Simulation summary

Crystal, Space group, Case, Method, Remark, Result
tetragonal Al₂AsSb, P4̄m2, +2.4% biaxial strain in the (001) plane, rSCAN, -, ΔE vs. the undeformed cell 9.018 meV per atom; half-trace of the in-plane stress tensor (compression negative) 2.271 GPa
tetragonal TiNi₃Zn₂, P4/mmm, -, MACE-MPA-0 (machine-learned potential), -, volume per atom 12.7 A^3/atom
cubic Ca₃CdO₄, Pm3̄m, -, "G0W0@r²SCAN, before the exciton", -, computed fundamental gap from G0W0 without electron–hole interaction 3.00 eV
monoclinic Y₆CP₂Te₃, C2/m, -, r²SCAN, -, elastic constant C11 151 GPa; elastic constant C12 39.1 GPa; elastic constant C13 50.3 GPa; elastic constant C22 151 GPa; elastic constant C23 49.2 GPa; elastic constant C33 140 GPa
Re₃Ir electrode on a-ZrO₂, -, -, r²SCAN with HSE06 band edges, a learned potential made the glass; doubtful, p-type Schottky barrier height 3.527 eV
Si5C, Imm2, at 6 GPa, GFN1-xTB (tight binding), -, volume per atom 16.9 A^3/atom
triclinic CdHg₃Zn₂Se₆, P1, -, r²SCAN, doubtful: the gap is so narrow that the bands may be inverted, CBM effective mass 0.03 m_e
rhombohedral SbGaF₆, R3̄, -, GGA-PBEsol, doubtful: two programs disagree under PBEsol, computed direct band gap 3.981 eV